Computed values

Ni$_5$Eu (space group P6/mmm, #191) by PET-OMat-S (machine-learned potential) -> conventional cell volume 83.85 Å³, number of formula units Z 1
C$_{10}$H$_{13}$ClN$_2$O$_4$S (space group C2/m, #12) by r2SCAN+rVV10 -> conventional cell volume 1247 Å³, number of formula units Z 4
TcNiO$_3$ (space group P-1, #2) by r2SCAN+U -> conventional cell volume (Z = 2) 103.3 Å³
Al$_2$InP$_2$As (space group P3m1, #156) by LDA -> conventional cell volume 134.0 Å³, number of atoms in the cell 6, volume per atom 22.34 Å³
Zn4Te3S (space group P-43m) by Stillinger-Weber (force field) -> conventional cell volume 208.7 Å³, number of formula units Z 1
(BF3)(PF3) (space group P21) by r2SCAN+rVV10 -> conventional cell volume 235.2 Å³, number of formula units Z 2
CrY$_2$N$_3$ (space group Immm, #71) by r2SCAN -> conventional cell volume 155.4 Å³, number of atoms in the cell 12, volume per atom 12.95 Å³
Au$_8$SF$_6$ (space group R-3, #148) by PET-MAD-S 1.6 (machine-learned potential) -> conventional cell volume (hexagonal axes, 45 atoms) 739.3 Å³, volume per atom 16.43 Å³
YPd2Cu (space group I4/mmm) by r2SCAN -> conventional cell volume (8 atoms) 135.2 Å³
GaY$_4$GeN (space group Cmcm, #63) by r2SCAN -> conventional cell volume (Z = 4) 647.6 Å³
Fe$_2$CuLiSe$_4$ (space group Pc, #7) by r2SCAN+rVV10 -> conventional cell volume 347.2 Å³, number of formula units Z 2
Ir$_5$V (space group Cmmm, #65) by HSE06 -> conventional cell volume 164.9 Å³, number of atoms in the cell 12
NpZnRbTe$_3$ (space group Cmcm, #63) by r2SCAN+rVV10 -> conventional cell volume (24 atoms) 841.7 Å³
Al$_3$Mn$_2$Si (space group C2, #5) by r2SCAN -> conventional cell volume 159.7 Å³, number of atoms in the cell 12
Ag$_3$ZrY$_2$ (space group P-3m1, #164) by HSE06 -> conventional cell volume (6 atoms) 137.1 Å³
AlPtCoTi (space group I-4m2, #119) by HSE06 -> conventional cell volume (Z = 2) 107.8 Å³
SC16 GaAs (space group Pa-3) by BEEF-vdW -> conventional cell volume 358.4 Å³, number of formula units Z 8
SnInCd$_2$K (space group P4/nmm, #129) by r2SCAN -> conventional cell volume (10 atoms) 289.5 Å³
HeCoF$_3$ (space group I4$_1$/amd, #141) by r2SCAN+U -> conventional cell volume (40 atoms) 531.6 Å³
Sr5Mn3O12 (space group R-3) by r2SCAN+U -> conventional cell volume (hexagonal axes) 831.0 Å³, number of formula units Z 3
potassium magnesium carbonate (space group P6$_3$mc, #186) by r2SCAN+rVV10 -> conventional cell volume (Z = 2) 268.2 Å³, volume per atom 12.19 Å³
Ni$_{12}$EuB$_6$ (space group R-3m, #166) by r2SCAN -> conventional cell volume (hexagonal axes) 571.7 Å³, number of atoms in the cell 57, volume per atom 10.03 Å³
Be$_4$RbAs$_2$P (space group C2/m, #12) by HSE06 -> conventional cell volume (16 atoms) 274.8 Å³
LaNiN (space group P42/mmc) by r2SCAN -> conventional cell volume 98.64 Å³, number of atoms in the cell 6